crystal & symmetry & method & result \\
\hline
monoclinic GaAl$_2$(PO$_4$)$_3$ & C2 & r²SCAN & cell volume 464.0 Å³; number of formula units Z 2 \\
monoclinic SnMo$_2$Se$_4$Te$_2$ & Cm & rVV10 & cell volume V (Z = 2) 457.0 Å³ \\
La2Pd2Ga & P4/mbm & r²SCAN & volume of the conventional unit cell (10 atoms) 237.2 Å³; volume per atom 23.72 Å³ \\
tetragonal SnSi$_{11}$ & P$\bar{4}$m2 & GFN1-xTB (tight binding) & conventional cell volume 272.3 Å³; number of formula units Z 1; volume per atom 22.69 Å³ \\
hexagonal MoGe$_2$ & P6$_2$22 & HSE06 & cell volume V 133.4 Å³; number of atoms in the cell 9 \\
monoclinic Al$_3$InN$_4$ & C2/m & GGA-PBE & volume of the conventional unit cell 154.5 Å³; number of formula units Z 2 \\
tetragonal FeCoGa$_4$ & I4/mmm & r²SCAN & cell volume (Z = 2) 181.1 Å³; volume per atom 15.09 Å³ \\
Ba₂Pd₂LiAgZn₂ & Pm, no. 6 & GGA-PBEsol & unit cell volume 189.7 Å³; number of atoms in the cell 8 \\
orthorhombic ordered Ga$_{0.75}$Al$_{0.25}$As & Pmm2 & PET-OMAD-S (machine-learned potential) & unit cell volume (8 atoms) 182.2 Å³ \\
hexagonal TiReS$_2$Te$_2$ & P$\bar{6}$m2 & LDA & volume of the conventional unit cell (6 atoms) 119.2 Å³; volume per atom 19.86 Å³ \\
cubic Nb$_6$SnBi & Pm$\bar{3}$ & r²SCAN & volume of the unit cell 151.5 Å³; number of formula units Z 1 \\
rhombohedral RbTi$_4$O$_3$N$_2$ & R$\bar{3}$m & r2SCAN+rVV10 & cell volume (hexagonal axes, 30 atoms) 327.0 Å³ \\
monoclinic Ba$_4$Fe$_3$HfO$_{12}$ & Cm & HSE06 & unit cell volume 520.4 Å³; number of formula units Z 2 \\
tetragonal PdCuAsO & P4/nmm & r²SCAN & cell volume V 132.9 Å³; number of atoms in the cell 8 \\
AgBiCdF6 & P-6 & r²SCAN & unit cell volume (9 atoms) 117.5 Å³ \\
SrY2O4 & Pnma & r2SCAN+rVV10 & unit cell volume 404.9 Å³; number of formula units Z 4 \\
tetragonal PbGe$_7$ & P$\bar{4}$m2 & r2SCAN+SOC & unit-cell volume 199.1 Å³; number of formula units Z 1 \\
tetragonal LaVO4 & I41/amd & r2SCAN+U & unit cell volume 365.0 Å³; number of formula units Z 4; volume per atom 15.21 Å³ \\
monoclinic LiCu$_4$FeO$_8$ & P2/m & r²SCAN & unit cell volume 162.1 Å³; number of atoms in the cell 14; volume per atom 11.58 Å³ \\
alpha-GeSe & Pnma & r2SCAN+D4 & unit cell volume (Z = 4) 191.6 Å³ \\
tetragonal SrPd$_2$GeP & I4mm & r²SCAN & volume of the conventional unit cell (Z = 2) 187.1 Å³; volume per atom 18.71 Å³ \\
HP1-SiS$_2$ & - & rVV10 & cell volume V (12 atoms) 277.5 Å³ \\
hexagonal ordered PdIrGe$_{0.5}$Si$_{0.5}$ & P$\bar{6}$m2 & GGA-PBEsol & volume of the conventional unit cell (6 atoms) 83.72 Å³ \\
monoclinic KBa$_2$Be$_2$(BC$_4$O$_{12}$)(CO$_3$)$_2$ & C2 & HSE06 & volume of the unit cell 771.0 Å³; number of formula units Z 2; volume per atom 12.85 Å³ \\